First-principles data

formula; symmetry; theory; result
Hf₂Ta₃N₄; No. 164; OFR2; cell volume (Z = 1) 106.6 Å³
Ba₂HfTiN₄; No. 99; hybrid DFT (HSE06); cell volume (8 atoms) 134.7 Å³
C15 HfV2; Fd-3m; PBE+D3; "cell volume 376.1 Å³; number of formula units Z 8"
PtGaSi; No. 216; DFT (PBE); "cell volume (12 atoms) 206.0 Å³; volume per atom 17.17 Å³"
BiIrF₆; No. 148; DFT (r2SCAN); "cell volume (hexagonal axes) 357.0 Å³; number of formula units Z 3"
TaCrMo4C4; P2/m; r2SCAN+rVV10; cell volume (10 atoms) 114.6 Å³
B2 ScAl; -; DFT (PBE); cell volume (Z = 1) 38.59 Å³
Sc₃RuZn₈; No. 160; DFT (r2SCAN); "cell volume (hexagonal axes) 557.6 Å³; number of atoms in the cell 36; volume per atom 15.49 Å³"
SbB₃N₄; No. 25; PBE+D3(BJ); "cell volume (8 atoms) 104.8 Å³; volume per atom 13.10 Å³"
In₂Te₂Se; No. 9; r2SCAN+rVV10; cell volume (20 atoms) 678.8 Å³
Na2H2OS; Pm; vdW-DF-C09; cell volume (6 atoms) 83.10 Å³
TiV₂O₄; No. 65; DFT (r2SCAN); "cell volume 149.2 Å³; number of formula units Z 2; volume per atom 10.66 Å³"
CaLaCrSnO6; Pc; r2SCAN+U; cell volume (20 atoms) 244.2 Å³
chalcopyrite AgAlSe₂; -; DFT (r2SCAN); cell volume (16 atoms) 393.1 Å³
Mn4FeSb4; C2/m; DFT (r2SCAN); "cell volume (18 atoms) 371.3 Å³; volume per atom 20.63 Å³"
SnIrO₄; No. 109; DFT (r2SCAN); cell volume (24 atoms) 274.1 Å³
Ag₄Au₄Al; No. 8; r2SCAN+SOC; "cell volume (18 atoms) 305.9 Å³; volume per atom 16.99 Å³"
BiSbNb2O8; I-4; MS-B86bl; cell volume (24 atoms) 319.9 Å³
AuZn₅; No. 11; DFT (r2SCAN); "cell volume 179.3 Å³; number of formula units Z 2; volume per atom 14.94 Å³"
MoCrIr₂; No. 139; DFT (r2SCAN); "cell volume 113.2 Å³; number of formula units Z 2"
Nd3Mn9Si2Sb3; P-62m; DFT (PBE); cell volume (Z = 1) 299.2 Å³
L12 TiPd₃; -; rSCAN; cell volume (Z = 1) 59.04 Å³
Mn₄FePtNi₄; No. 99; hybrid DFT (HSE06); "cell volume 132.2 Å³; number of formula units Z 1; volume per atom 13.21 Å³"
Cu2Br3F; C2/m; r2SCAN+rVV10; "cell volume 527.8 Å³; number of formula units Z 4"